Calculated properties

Calculations on a two-dimensional crystal of Bi1 H1 O6 Se2 (Cmc21, #36) (1-layer) with rVV10 yield a cleaving energy of 0.19 J/m2.